DFT results

With r2SCAN, we obtain for the (10-11) surface of PtCuSn2 (P-3m1) (ending in half a plane of Pt over Sn) a surface formation energy of 1.21 J/m^2.

Calculations on a (001)-oriented Ag3Au4La2 surface (#69) (14.5 Å film) with HSE12 (remark: doubtful: it includes the strain energy of another functional's geometry) yield a surface formation energy of 0.85 J/m^2.